Crystal  Symmetry  Theory  Remark  Result
CrTiSi₃C₅  P3m1  r²SCAN  -  cell volume V (10 atoms) 111.0 Å³
Ca₃Ag₂In₇  R3̄m  r²SCAN  -  unit-cell volume (hexagonal axes) 907.9 Å³; number of formula units Z 3
SrGa2Se4  Cccm  r²SCAN  -  volume of the conventional unit cell 761.9 Å³; number of formula units Z 4; volume per atom 27.21 Å³
KFe₂(PO₄)₂  P2₁/c  r²SCAN+U  -  volume of the unit cell 656.8 Å³; number of atoms in the cell 52
YFeI  C2/m  rev-vdW-DF2  -  unit cell volume 309.5 Å³; number of formula units Z 4
SnSi₂Ge₃  P3m1  r²SCAN  -  cell volume V 142.0 Å³; number of atoms in the cell 6; volume per atom 23.66 Å³
Sc₄Mo₄B₅C  P1  HSE  -  unit-cell volume (Z = 1) 193.4 Å³
NaMnHf₂F₁₁  C2/m  PBE+U  -  unit cell volume (Z = 2) 450.6 Å³
ZrSi₂O₆  C222  GGA-PBEsol  -  unit-cell volume 309.3 Å³; number of atoms in the cell 18
paraelectric hexagonal yttrium manganate  P6₃/mmc  r²SCAN  -  unit-cell volume (10 atoms) 124.2 Å³; volume per atom 12.42 Å³
zinc thioindate (ZnIn₂S₄)  I4̄  r²SCAN+rVV10  -  conventional cell volume (Z = 2) 331.1 Å³
TiZr₂O₆  Immm  r²SCAN  -  unit cell volume 187.2 Å³; number of formula units Z 2
ScNbO4  Pnc2  r²SCAN+U  -  volume of the unit cell (12 atoms) 140.2 Å³
La3Pd7As4  C2/m  r²SCAN  -  conventional cell volume (Z = 2) 548.2 Å³
SrPt2SiAl  I-4m2  LAK  -  cell volume V 198.7 Å³; number of formula units Z 2; volume per atom 19.87 Å³
In₂GeTe₄  I4̄m2  r²SCAN  -  volume of the conventional unit cell 428.8 Å³; number of formula units Z 2
Na₂TeCl₂Br₄  I4/m  r²SCAN  doubtful: it relaxed to a cell whose proportions differ from the given one's by over 8%  volume of the conventional unit cell (18 atoms) 561.5 Å³
Ca₂NiTiO₆  R3̄  r²SCAN+U  -  unit cell volume (hexagonal axes, Z = 3) 315.3 Å³
Yb₄Zr₃O₁₂  P1  r²SCAN  -  cell volume (19 atoms) 241.5 Å³
K₂PdS₂  Cmc2₁  r²SCAN  -  volume of the unit cell (Z = 4) 498.1 Å³
VTc6C  R-3  r²SCAN  -  cell volume (hexagonal axes) 316.1 Å³; number of atoms in the cell 24; volume per atom 13.17 Å³
ZrNi₅Al₄  P4/mmm  PET-OMat-S (machine-learned potential)  -  unit-cell volume 128.4 Å³; number of atoms in the cell 10
NbRhAu  I4mm  PET-MAD-S 1.6 (machine-learned potential)  -  unit cell volume (6 atoms) 98.43 Å³; volume per atom 16.41 Å³
PbNi₂Sn₂O₇  I4/mmm  optPBE-vdW  not the ground state  unit cell volume 299.7 Å³; number of formula units Z 2